Computed values

Within r²SCAN-L, WPdNi (space group Cmcm) is found to have a volume of 14 Å³ per atom. the orthorhombic BiTaO4(010)/orthorhombic YScO3(110) interface was studied in r²SCAN+rVV10 with HSE06 band edges, where its valence offset (film less substrate) equals 0.57 eV and its conduction offset (film less substrate) equals -1.51 eV.